Simulation summary

vanadium(IV) telluride (space group P-3m1, trigonal), vanadium-site tin, substitution level 1/9 | rVV10 | substitutional energy: 0.60 eV
Ba5SrLa2Fe4O15 (space group Cc, monoclinic) | HSE06 | max abs(m) in Fe atomic spheres: 3.91 Bohr magnetons | max abs(m) in O atomic spheres: 0.20 Bohr magnetons
amorphous Zr67Ti25Ta8 oxide | r2SCAN+rVV10 (remark: a learned potential made the glass) | density ρ: 5.47 g/cm3
Rb2CaUTe4 (space group P2/m) | r2SCAN+rVV10 | energy above the convex hull: 0.0 meV per atom | E_coh per atom: 3.89 eV per atom | density ρ: 5.24 g/cm3 | SOC-corrected formation energy: -1.397 eV per atom